Computed values

formula	symmetry	system	theory	remark	result
GeO4Zn3	P1	-	r2SCAN	-	strong-absorption onset (α = 10 μm⁻¹) 3.001 eV; reflectance R at λ = 589 nm 14.26 %; index of refraction n for 589 nm light 2.213; k (589 nm) 0.000; index of refraction n for 193 nm light 1.630; k (193 nm) 0.843
RuSi2Zr	R-3m	constrained to the ZrCoSi2 lattice	PBEsol	without LO-TO splitting	top zone-centre optical mode 449 1/cm
Cd2CuTi6	Fmmm	+2.25% [010] uniaxial strain, lateral dimensions fixed	r2SCAN-L	-	density of electronic states g(E) within roughly 0.2 eV on either side of the Fermi level 0.845 states/eV per atom
TlI-type thallium monobromide	-	electrons	r2SCAN + SOC	-	peak relaxation-time-normalized power factor at 300 K with S at least 100 μV K⁻¹ in absolute value 7.8 ×10¹⁰ W/(m K² s)
Ba3O9Sc4	R-3m	Sc_Ba center, Wyckoff position 6c at (0, 0, 0.42), growth conditions giving the defect its lowest formation energy	r2SCAN with HSE06 band edges	-	formation energy (charge +1, Fermi level at VBM) -2.48 eV; formation energy (charge 0, Fermi level at VBM) 1.51 eV; formation energy (charge -1, Fermi level at VBM) 6.10 eV
Au2La3Pt4	C2/m	-	r2SCAN	-	perceptual lightness L* 75; colour parameter a* -1; CIE 1976 b* coordinate 0.00; CIE 1976 a,b chroma 1
Au3Cu3Mn	P6_3/m	-	r2SCAN	-	maximum ρλ over the transport axes 16.1 ×10⁻¹⁶ Ω m²
CrHfN3Ti	P3m1	(11-20) facet, thickness t = 6.1 Å	MACE-MPA-0 (machine-learned potential)	not the ground state	surface formation energy 2.22 J m-2
BaMgTe2	Pnma	-	r2SCAN+rVV10	-	calculated band-gap energy 1.96 eV
barium fluorotitanate	R-3m	-	HSE06	-	calculated band-gap energy 6.71 eV
Tl2ThCl6	P21/c	-	r2SCAN shifted to the HSE06 gap + SOC	-	n(589 nm) at 26° from the a axis 1.93; refractive index for 589 nm light polarised parallel to the b-axis 1.94; 589 nm refractive index for polarization 59° off the c-axis 1.94
C2H6N8O3	P-1	-	HSE06	-	calculated smallest direct band-gap energy Eg,dir 3.02 eV; calculated band gap including spin-orbit coupling 2.96 eV